* GaBiO$_{3}$ [No. 8]: PBEsol lowest optical phonon frequency at Γ (imaginary shown as negative) 69.32 1/cm, relative permittivity ε$_{r}$ (electronic contribution, averaged over directions) 5.699, polarization-averaged long-wavelength refractive index 2.387